Computed values

Task: estimate the r²SCAN+U result for Ir1 Ni1 O4 (I4₁md).
Answer: Bader partial charge averaged over Ni sites 1.47 e, Bader partial charge averaged over Ir sites 2.16 e and Bader partial charge averaged over O sites -0.91 e

Q: What does r2SCAN give for Ag3 F7 Mg2 (I4/mmm) (remark: without LO-TO splitting)?
A: The highest-frequency Γ mode without LO–TO splitting is 555 1/cm.

Task: estimate the rVV10 result for Br substituting for Se (next to 1 Mo and 2 W) in W2TiMoSe8 (Pmm2) (1 in 16).
Answer: density of electronic states g(E) within roughly 0.4 eV on either side of the Fermi level 0.421 states/eV per atom

Q: What does r²SCAN+rVV10 give for I4/mmm WSi2(001) on Ia-3 Mg3P2(110)?
A: The minimum distance across the interface d_min is 2.27 angstrom and the interface dipole potential is 0.59 eV.